Computed values

We ran r2SCAN on ZrBaGe3O9 (P-6c2, hexagonal) and found that its highest longitudinal-optic (LO) polar mode frequency is 915 cm⁻¹.